Computed values

Task: estimate the MACE-MPA-0 (machine-learned potential) result for monoclinic Ba2IrLaO6 (C2/m, No. 12).
Answer: conventional cell volume (20 atoms) 323.9 Å³

Task: estimate the r2SCAN result for MgPb2TeO6 (Fm-3m).
Answer: unit-cell volume (Z = 4) 507.5 Å³

Q: What does r²SCAN+rVV10 give for rhombohedral Nb2Se4Sn (R-3m, No. 166)?
A: The volume of the unit cell (hexagonal axes) is 481.1 Å³ and the number of formula units Z is 3.

Task: estimate the r2SCAN result for CaMg2Ag2 (I4/mmm).
Answer: unit-cell volume 232.6 Å³ and number of atoms in the cell 10